Calculated properties

1. orthorhombic Mo10Ta2TiW3 (#47): DFT (PBEsol) cell volume 249.8 Å³, number of formula units Z 1
2. monoclinic Ca2Cl3O2 (#12): r2SCAN meta-GGA unit cell volume (Z = 2) 305.4 Å³
3. orthorhombic B2Re5W (#38): r2SCAN meta-GGA conventional cell volume 199.0 Å³, number of formula units Z 2, volume per atom 12.44 Å³
4. tetragonal Ag2Sc3Tc (#123): r2SCAN meta-GGA conventional cell volume (6 atoms) 113.1 Å³